{"compound": "Cr2Ti2C3", "space_group": "C2/m", "method": "r²SCAN", "maximum local magnetic moment [μ_B]": 1.11, "saturation magnetization [T]": 0.00, "Fermi-level spin polarization magnitude [%]": 0.00, "energy of the lowest non-ferromagnetic order relative to the ferromagnetic state [meV per magnetic atom]": -30}
{"compound": "FeCoZnCuS4", "space_group": "Pc", "method": "r²SCAN+rVV10", "maximum local magnetic moment [μ_B]": 3.47, "saturation magnetization [T]": 0.16, "energy of the lowest non-ferromagnetic order relative to the ferromagnetic state [meV per magnetic atom]": -259}
{"compound": "IrGdO3", "space_group": "Pnma", "method": "r²SCAN", "remark": "the magnetic order is undecided", "maximum local magnetic moment [μ_B]": 6.83, "saturation magnetization [T]": 0.00, "energy of the lowest non-ferromagnetic order relative to the ferromagnetic state [meV per magnetic atom]": -1}
{"compound": "CrY6Ge", "space_group": "C2/m", "method": "r²SCAN", "maximum local magnetic moment [μ_B]": 3.99, "saturation magnetization [T]": 0.00, "Fermi-level spin polarization magnitude [%]": 0.00, "energy of the lowest non-ferromagnetic order relative to the ferromagnetic state [meV per magnetic atom]": -81}